| Crystal | Symmetry | Theory | Result |
|---|---|---|---|
| NbLaMg2O6 | R3 | r²SCAN | volume 12.0 Å³ per atom |
| Cu5Rh2 | C2/c | r²SCAN | unscreened plasma energy of free electrons 3.03 eV; least unscreened plasma energy over polarisations 2.60 eV; plasmonic quality −ε1/ε2 at 633 nm 0.42; sunlight absorbed by an opaque piece 33 %; daylight through a 10 nm film 18 %; width of hyperbolic range 0.00 eV |
| Ga2Ni4HfSc | P-6m2 | r²SCAN | width of hyperbolic range 0.00 eV; mean interband ε2 from 800 to 2500 nm 27 |
| Pt4Cu5Al | P-1 | r²SCAN | shear modulus 62.7 GPa; Young's modulus 171 GPa; Poisson ratio 0.36; density 14.1 g/cm³; hydrostatic bulk modulus 203 GPa; universal anisotropy index 2.2 |